crystal; space group; functional; result
cesium silver cerium fluoride CsAg₂CeF₈; I422; r2SCAN; "Bader partial charge averaged over Cs sites 0.94 e; Bader partial charge averaged over Ag sites 1.07 e; Bader partial charge averaged over Ce sites 2.66 e; Bader partial charge averaged over F sites -0.72 e"
indium gallium nitride InGa₇N₈; Cm; r2SCAN; "Bader partial charge averaged over In sites 1.57 e; Bader partial charge averaged over Ga sites 1.65 e; Bader partial charge averaged over N sites -1.64 e"
Y5Si2B8; P4/mbm; r2SCAN; "Bader partial charge averaged over Y sites 1.67 e; Bader partial charge averaged over Si sites -1.67 e; Bader partial charge averaged over B sites -0.62 e"
cesium manganese plutonium chloride CsMnPuCl₆; P312; r2SCAN+U; "Bader partial charge averaged over Cs sites 0.91 e; Bader partial charge averaged over Mn sites 1.47 e; Bader partial charge averaged over Pu sites 2.07 e; Bader partial charge averaged over Cl sites -0.74 e"
Y-Cu-In compound YCu₅In₇; Imm2; r2SCAN; "Bader partial charge averaged over Y sites 1.54 e; Bader partial charge averaged over Cu sites -0.25 e; Bader partial charge averaged over In sites -0.04 e"
Rb3SrCa2Cl9; P-3m1; r2SCAN+rVV10; "Bader partial charge averaged over Rb sites 0.91 e; Bader partial charge averaged over Sr sites 1.60 e; Bader partial charge averaged over Ca sites 1.58 e; Bader partial charge averaged over Cl sites -0.83 e"
titanium telluride Ti₂Te₃; C2/m; r2SCAN; "Bader partial charge averaged over Ti sites 1.39 e; Bader partial charge averaged over Te sites -0.93 e"
La-Ir-Al compound La₂Ir₉Al₁₆; Immm; r2SCAN; "Bader partial charge averaged over La sites 1.56 e; Bader partial charge averaged over Ir sites -3.82 e; Bader partial charge averaged over Al sites 1.95 e"
molybdenum iron gallium nitride MoFe₂GaN; P4/mmm; r2SCAN; "Bader partial charge averaged over Mo sites 0.71 e; Bader partial charge averaged over Fe sites 0.49 e; Bader partial charge averaged over Ga sites -0.14 e; Bader partial charge averaged over N sites -1.55 e"
barium strontium antimonide Ba₂Sr₂Sb₃; C2/m; r2SCAN+rVV10; "Bader partial charge averaged over Ba sites 1.28 e; Bader partial charge averaged over Sr sites 1.36 e; Bader partial charge averaged over Sb sites -1.76 e"
strontium silver germanide Sr₃Ag₂Ge₄; C2/m; r2SCAN; "Bader partial charge averaged over Sr sites 1.42 e; Bader partial charge averaged over Ag sites -0.61 e; Bader partial charge averaged over Ge sites -0.76 e"
Zr-Rh-Ir-Zn compound Zr₃Rh₂IrZn₃; P6̄2m; r2SCAN; "Bader partial charge averaged over Zr sites 1.63 e; Bader partial charge averaged over Rh sites -1.66 e; Bader partial charge averaged over Ir sites -1.45 e; Bader partial charge averaged over Zn sites -0.05 e"
Ba3MgSi2O8; P-3; r2SCAN; "Bader partial charge averaged over Ba sites 1.60 e; Bader partial charge averaged over Mg sites 1.78 e; Bader partial charge averaged over Si sites 3.29 e; Bader partial charge averaged over O sites -1.64 e"
lanthanum platinum indium germanide La₇Pt₅In₆Ge₃; P6̄; r2SCAN; "Bader partial charge averaged over La sites 1.50 e; Bader partial charge averaged over Pt sites -1.49 e; Bader partial charge averaged over In sites -0.10 e; Bader partial charge averaged over Ge sites -0.82 e"
Ba8AuZn2; C2/m; r2SCAN; "Bader partial charge averaged over Ba sites 0.71 e; Bader partial charge averaged over Au sites -2.11 e; Bader partial charge averaged over Zn sites -1.80 e"
barium tin boride BaSnB₁₂; Fm3̄m; r2SCAN; "Bader partial charge averaged over Ba sites 1.44 e; Bader partial charge averaged over Sn sites 1.22 e; Bader partial charge averaged over B sites -0.22 e"
Sc6IrBi2; P-62m; r2SCAN; "Bader partial charge averaged over Sc sites 1.35 e; Bader partial charge averaged over Ir sites -3.88 e; Bader partial charge averaged over Bi sites -2.11 e"
Ca2CuIrN2; Pmmm; r2SCAN; "Bader partial charge averaged over Ca sites 1.46 e; Bader partial charge averaged over Cu sites 0.24 e; Bader partial charge averaged over Ir sites -0.17 e; Bader partial charge averaged over N sites -1.50 e"
Ce2AgS4; Fdd2; r2SCAN; "Bader partial charge averaged over Ag sites 0.35 e; Bader partial charge averaged over Ce sites 1.96 e; Bader partial charge averaged over S sites -1.07 e"
CsK₂S₄Sb; I4̄2m; r2SCAN+rVV10; "Bader partial charge averaged over Cs sites 0.82 e; Bader partial charge averaged over K sites 0.83 e; Bader partial charge averaged over Sb sites 1.69 e; Bader partial charge averaged over S sites -1.04 e"
MnSc3Se6; R3; r2SCAN; "Bader partial charge averaged over Mn sites 1.23 e; Bader partial charge averaged over Sc sites 1.80 e; Bader partial charge averaged over Se sites -1.11 e"
HfTi2; P-62m; r2SCAN; Bader partial charge averaged over Hf sites -0.52 e
vacancy-ordered double perovskite cesium hexachlorostannate; Fm3̄m; r2SCAN+rVV10; "Bader partial charge averaged over Cs sites 0.88 e; Bader partial charge averaged over Sn sites 2.13 e; Bader partial charge averaged over Cl sites -0.65 e"
indium tantalum niobium sulfide In₂Ta₂NbS₆; R32; r2SCAN; "Bader partial charge averaged over In sites 0.65 e; Bader partial charge averaged over Ta sites 1.72 e; Bader partial charge averaged over Nb sites 1.58 e; Bader partial charge averaged over S sites -1.05 e"
europium zinc arsenide EuZn₂As₂; P3̄m1; r2SCAN; "Bader partial charge averaged over Eu sites 1.37 e; Bader partial charge averaged over Zn sites 0.54 e; Bader partial charge averaged over As sites -1.23 e"
Ba3Pt4In2; C2/m; r2SCAN; "Bader partial charge averaged over Ba sites 1.27 e; Bader partial charge averaged over Pt sites -1.18 e; Bader partial charge averaged over In sites 0.45 e"
La3IrIn; Cmmm; r2SCAN; "Bader partial charge averaged over La sites 1.15 e; Bader partial charge averaged over Ir sites -1.89 e; Bader partial charge averaged over In sites -1.55 e"
PdAu5Zn6; Immm; r2SCAN; "Bader partial charge averaged over Pd sites -0.46 e; Bader partial charge averaged over Au sites -0.63 e; Bader partial charge averaged over Zn sites 0.60 e"
Sb₄SeSn₅; I4/mmm; r2SCAN+rVV10; "Bader partial charge averaged over Sn sites 0.47 e; Bader partial charge averaged over Sb sites -0.37 e; Bader partial charge averaged over Se sites -0.88 e"
La-Ru-Ga compound La₃Ru₂Ga₉; Immm; r2SCAN; "Bader partial charge averaged over La sites 1.36 e; Bader partial charge averaged over Ru sites -0.77 e; Bader partial charge averaged over Ga sites -0.28 e"
Pd2Pt12B5; C2/m; r2SCAN; "Bader partial charge averaged over Pd sites 0.05 e; Bader partial charge averaged over Pt sites -0.20 e; Bader partial charge averaged over B sites 0.46 e"
thulium niobate; C2/c; r2SCAN; "Bader partial charge averaged over Tm sites 2.28 e; Bader partial charge averaged over Nb sites 2.81 e; Bader partial charge averaged over O sites -1.27 e"